Computed values

When Mn3PS8 (R-3m) (at 300 K) is calculated with r2SCAN+rVV10, the median group velocity vg of the heat carriers in the direction of maximum thermal conductivity is 3.1 km/s and the median lifetime of heat-carrying phonons along the direction of highest thermal conductivity is 19 ps. When SnSiS3 (P21/c) (at 300 K) is calculated with r2SCAN+rVV10, the median group velocity vg of the heat carriers in the direction of maximum thermal conductivity is 1.8 km/s and the median lifetime of heat-carrying phonons along the direction of highest thermal conductivity is 9.3 ps.